Simulation summary

DD-RSH-CAM gives a missing F atom (VF) in Mg5B3O9F (space group Pnma) a donor level (+/0) above Ev of 6.41 eV, a donor level (+/0) below Ec of 3.44 eV, an acceptor level (0/−) above Ev of 7.55 eV and an acceptor level (0/−) below Ec of 2.30 eV.
DFT-HSE06 predicts that a Se antisite on the Ga site (SeGa) in Ga2ZnSe4 (space group P-42m) has a donor level (+/0) above Ev of 0.86 eV, a donor level (+/0) below Ec of 1.31 eV, an acceptor level (0/−) above Ev of 1.23 eV and an acceptor level (0/−) below Ec of 0.94 eV.
DFT-HSE06 gives a Cu antisite on the Sc site (CuSc) in ScCuSrS3 (space group Cmcm) (remark: further charges may be stable) a double acceptor level (−/2−) above Ev of 0.66 eV and a double acceptor level (−/2−) below Ec of 1.23 eV.
r²SCAN with HSE06 band edges predicts that Al substituting for Zr (AlZr) in orthorhombic ZrCaO3 (space group Pnma) (remark: further charges may be stable) has an acceptor level (0/−) above Ev of 1.24 eV and an acceptor level (0/−) below Ec of 4.40 eV.
DFT-HSE06 predicts that F substituting for S (FS) in AlAg2BS4 (space group I-4) (remark: further charges may be stable) has a transition level (+/−) above Ev of 2.23 eV and a transition level (+/−) below Ec of 1.00 eV.
DFT-HSE06 gives interstitial H (H_i) in Al2Mg2S5 (space group P-3m1) a transition level (+/−) above Ev of 1.38 eV and a transition level (+/−) below Ec of 1.55 eV.
DFT-HSE06 predicts that Al substituting for Mg (AlMg) in ordered Mg0.5Zn0.5Se (space group R3m) has a donor level (+/0) above Ev of 2.73 eV and a donor level (+/0) below Ec of 0.04 eV.
DFT-HSE06 gives Mg substituting for Cu (MgCu) in CuBSe2 (space group Pna2_1) a transition level (+/−) above Ev of 2.12 eV and a transition level (+/−) below Ec of 0.49 eV.
DFT-HSE06 predicts that Tb substituting for Zn (TbZn) in Sn2Zn2As3N (space group C2) (remark: 4f levels left out) has a donor level (+/0) above Ev of 0.28 eV and a donor level (+/0) below Ec of 0.00 eV.
r²SCAN+rVV10 with HSE06 band edges gives O substituting for Se (OSe) in Ba2TeSe2 (space group I4/mmm) (remark: further charges may be stable) a donor level (+/0) above Ev of 0.01 eV and a donor level (+/0) below Ec of 1.96 eV.
r²SCAN with HSE06 band edges gives S substituting for O (SO) in GeSe2O6 (space group Pa-3) (remark: further charges may be stable) a double acceptor level (−/2−) above Ev of 4.84 eV and a double acceptor level (−/2−) below Ec of 0.25 eV.
DD-RSH-CAM gives Li substituting for Sr (LiSr) in tetragonal HfSrO3 (remark: The perfect crystal gains by a distortion that a defect or a carrier set off in another calculation, so it is probably unstable at 0 K, and these numbers are for the undistorted form) a donor level (+/0) above Ev of 1.46 eV, a donor level (+/0) below Ec of 5.59 eV, an acceptor level (0/−) above Ev of 1.78 eV and an acceptor level (0/−) below Ec of 5.28 eV.
DFT-HSE06 gives N substituting for Se (NSe) in GeSiSe3 (space group C2/m) (4i Wyckoff site with reduced coordinates (0.15, 0, 0.59)) an acceptor level (0/−) above Ev of 0.11 eV and an acceptor level (0/−) below Ec of 1.43 eV.
r²SCAN with HSE06 band edges gives Mn on Nb's site in SrNb2O6 (space group P21/c) (site 4e at 0.01 0.53 0.14) a donor level (+/0) above Ev of 1.19 eV, a donor level (+/0) below Ec of 3.34 eV, a triple acceptor level (2−/3−) above Ev of 3.69 eV and a triple acceptor level (2−/3−) below Ec of 0.84 eV.
DD-RSH-CAM predicts that a missing Te atom (VTe) in IrSbTe (space group P2_13) has a double donor level (2+/+) above Ev of 0.27 eV, a double donor level (2+/+) below Ec of 0.77 eV, a donor level (+/0) above Ev of 0.39 eV and a donor level (+/0) below Ec of 0.65 eV.
DFT-HSE06 predicts that a missing Al atom (VAl) in AlCuTeSe (space group Cc) (remark: further charges may be stable) has a double acceptor level (−/2−) above Ev of 0.64 eV, a double acceptor level (−/2−) below Ec of 1.52 eV, a triple acceptor level (2−/3−) above Ev of 1.34 eV and a triple acceptor level (2−/3−) below Ec of 0.83 eV.
DFT-HSE06 gives Cl on O's site in breyite (CaSiO3) (space group P-1) (site 2i at 0.41 0.38 0.41) a transition level (+/−) above Ev of 4.75 eV and a transition level (+/−) below Ec of 1.85 eV.
DD-RSH-CAM predicts that Li substituting for Zn (LiZn) in ordered Mg0.5Cd0.25Zn0.25O (space group I-42m) (remark: further charges may be stable) has an acceptor level (0/−) above Ev of 2.20 eV and an acceptor level (0/−) below Ec of 2.36 eV.
r²SCAN with HSE06 band edges gives a missing N atom (VN) in gamma-Sn3N4 a triple donor level (3+/2+) above Ev of 0.58 eV, a triple donor level (3+/2+) below Ec of 1.05 eV, a double donor level (2+/+) above Ev of 0.75 eV, a double donor level (2+/+) below Ec of 0.89 eV and a donor level (+/0) below Ec of 0.01 eV.
DFT-HSE06 gives Ti on Al's site in α-Al2O3 (space group R-3c) a donor level (+/0) above Ev of 4.07 eV, a donor level (+/0) below Ec of 4.04 eV, an acceptor level (0/−) above Ev of 6.25 eV and an acceptor level (0/−) below Ec of 1.86 eV.
DD-RSH-CAM predicts that S substituting for F (SF) in ZrPO4F (space group C2/c) (remark: further charges may be stable) has a triple donor level (3+/2+) above Ev of 3.08 eV, a triple donor level (3+/2+) below Ec of 5.60 eV, a double donor level (2+/+) above Ev of 3.08 eV, a double donor level (2+/+) below Ec of 5.60 eV, a donor level (+/0) above Ev of 3.33 eV and a donor level (+/0) below Ec of 5.35 eV.
r²SCAN with HSE06 band edges predicts that a missing O atom (VO) in ZrSr2O4 (space group Pbam) (on the 4g position, fractional coordinates 0.21, 0.05, 0) (remark: further charges may be stable) has a double donor level (2+/+) above Ev of 3.15 eV, a double donor level (2+/+) below Ec of 1.96 eV, a donor level (+/0) above Ev of 4.14 eV and a donor level (+/0) below Ec of 0.97 eV.
DFT-HSE06 gives the C–C complex (CN–CN) in wurtzite GaN (space group P6_3mc) (remark: C_N–C_N(+4) may not be converged; the host may rearrange around C_N–C_N(+4)) a transition level (4+/2+) above Ev of 0.33 eV and a transition level (4+/2+) below Ec of 2.87 eV.
DFT-HSE06 predicts that a missing O atom (VO) in Si0.3333O0.6667 glass (site-averaged) (remark: this method failed its lab check; a learned potential made the glass; HSE06 spreads holes too much in silica; often metastable) has an acceptor level (0/−) above Ev of 7.52 eV and an acceptor level (0/−) below Ec of -0.02 eV.